HgNa4P2 (R-3m, #166), Na_{i}, in the growth limit that most favours this defect by r2SCAN+rVV10 with HSE06 band edges (remark: further charges may be stable) → formation energy with Fermi level in mid gap 0.14 eV
Lu2O7Si2 (C2/m, #12), P_{Si}, in the growth limit that most favours this defect by r2SCAN with HSE06 band edges → formation energy with Fermi level in mid gap 0.12 eV
Cd2Se3Zn (Imm2, #44), Sm_{Cd}, in the growth limit that most favours this defect by r2SCAN+rVV10 with HSE06 band edges → formation energy with Fermi level in mid gap 0.90 eV
C8H8O2 (P21/c, #14), F_{O}, Wyckoff position 4e at (0.11, 0.05, 0.87), chemical potentials fixed by the host's decomposition products by r2SCAN+rVV10 with HSE06 band edges → formation energy with Fermi level in mid gap 1.55 eV
CaMg3N4Si (I41/a, #88), Al_{Mg}, 16f site at (0.03, 0.09, 0.56), most favorable growth conditions for the defect by r2SCAN with HSE06 band edges → formation energy with Fermi level in mid gap -0.22 eV
Ag2AlGaTe4 (I-4, #82), Vac_{Ga}, in the growth limit that most favours this defect by r2SCAN+rVV10 with HSE06 band edges (remark: further charges may be stable) → formation energy with Fermi level in mid gap 1.11 eV
MoO7TeZn2 (P21, #4), F_{O}, Wyckoff site 2a, (x, y, z) = (0.25, 0.99, 0.05), atomic chemical potentials minimizing the defect formation energy by r2SCAN with HSE06 band edges (remark: further charges may be stable) → formation energy with Fermi level in mid gap 0.10 eV
AlO6SbSn (P-31c, #163), Vac_{O}, in the growth limit that most favours this defect by r2SCAN with HSE06 band edges (remark: further charges may be stable) → formation energy with Fermi level in mid gap 1.22 eV
WSeS (P-6m2), S on W's site, site 1d at 1/3 2/3 0.5, in the growth that favours it most by r2SCAN+rVV10 with HSE06 band edges → formation energy with Fermi level in mid gap 3.79 eV
Ga2SSi (I-42d, #122), Gd_{Ga}, in the growth limit that most favours this defect by r2SCAN with HSE06 band edges → formation energy with Fermi level in mid gap 2.86 eV
La4Bi2S9 (Pnma), S on Bi's site, site 4c at 0.06 0.25 0.57, in the growth that favours it most by r2SCAN+rVV10 with HSE06 band edges → formation energy with Fermi level in mid gap 2.25 eV
BaCaGa4O8 (Imm2), Ho on Ca's site, in the growth that favours it most by r2SCAN with HSE06 band edges → formation energy with Fermi level in mid gap -0.84 eV
wurtzite-stannite CdCu2Se4Si, Al_{Si}, in the growth limit that most favours this defect by r2SCAN with HSE06 band edges → formation energy with Fermi level in mid gap 0.21 eV
Ga3LaO7Sr (Cmm2, #35), Zr_{La}, in the growth limit that most favours this defect by r2SCAN with HSE06 band edges → formation energy with Fermi level in mid gap 0.50 eV
N2O2Pt (R-3m, #166), Vac_{N}, in equilibrium with the host's decomposition products by r2SCAN+rVV10 with HSE06 band edges → formation energy with Fermi level in mid gap 3.14 eV
Dy2OS2 (Pnma), F on O's site, in the growth that favours it most by r2SCAN with HSE06 band edges (remark: further charges may be stable) → formation energy with Fermi level in mid gap -0.83 eV
O22Sn5W8 (P63/m, #176), H_{i}, in the growth limit that most favours this defect by r2SCAN with HSE06 band edges (remark: further charges may be stable) → formation energy with Fermi level in mid gap 0.49 eV
YInO3 (P63cm), interstitial O, in the growth that favours it most by r2SCAN with HSE06 band edges → formation energy with Fermi level in mid gap 2.54 eV
Hf2N2S (Immm, #71), S_{N}, in the growth limit that most favours this defect by r2SCAN with HSE06 band edges → formation energy with Fermi level in mid gap 0.93 eV
BaBi2B4O10 (P21/c), Si on B's site, site 4e at 0.22 0.58 0.33, in the growth that favours it most by r2SCAN with HSE06 band edges → formation energy with Fermi level in mid gap 0.76 eV
MgSeO4 (Pnma), Mg vacancy, in equilibrium with the phases into which the crystal would decompose by r2SCAN with HSE06 band edges → formation energy with Fermi level in mid gap 2.40 eV
2H-MoTe2, Te_{i}, in the growth limit that most favours this defect by r2SCAN+rVV10 with HSE06 band edges (remark: further charges may be stable) → formation energy with Fermi level in mid gap 4.03 eV
Al3GaN4 (P-43m, #215), Vac_{Al}, in the growth limit that most favours this defect by r2SCAN with HSE06 band edges → formation energy with Fermi level in mid gap 7.54 eV
Ba2Se4Si (P21/m, #11), Si_{i}, in the growth limit that most favours this defect by r2SCAN+rVV10 with HSE06 band edges → formation energy with Fermi level in mid gap 2.96 eV
alpha-N4Si3, Ge_{Si}, Wyckoff 6c, x = 0.08, y = 0.51, z = 0, in the chemical potential limit that most favors the defect by r2SCAN with HSE06 band edges → formation energy with Fermi level in mid gap 1.16 eV
BaO10Sc2Si3 (P21/m, #11), Sc_{Ba}, in the growth limit that most favours this defect by r2SCAN with HSE06 band edges → formation energy with Fermi level in mid gap 1.53 eV
Mg2O7V2 (P-1, #2), Eu_{Mg}, Wyckoff position 2i (0.07, 0.29, 0.58), at the chemical potential limit that most favours the defect by r2SCAN with HSE06 band edges → formation energy with Fermi level in mid gap 0.11 eV
KRbS (Pnma, #62), Ba_{Rb}, in the growth limit that most favours this defect by r2SCAN+rVV10 with HSE06 band edges → formation energy with Fermi level in mid gap -0.33 eV
B4Mg (Pnma, #62), Vac_{B}, Wyckoff 8d, x = 0.13, y = 0.06, z = 0.44, optimal growth conditions for forming this defect by r2SCAN with HSE06 band edges (remark: further charges may be stable) → formation energy with Fermi level in mid gap 2.89 eV
AlSb3Sr3 (Cmce, #64), Sr_{i}, in the growth limit that most favours this defect by r2SCAN+rVV10 with HSE06 band edges (remark: further charges may be stable) → formation energy with Fermi level in mid gap 2.75 eV
LN-type O3SnZn, O_{i}, in the growth limit that most favours this defect by r2SCAN with HSE06 band edges → formation energy with Fermi level in mid gap 3.54 eV
RbSbS2 (P-1), Sb vacancy, site 2i at 0.31 0.42 0.85, in the growth that favours it most by r2SCAN+rVV10 with HSE06 band edges (remark: further charges may be stable) → formation energy with Fermi level in mid gap 0.90 eV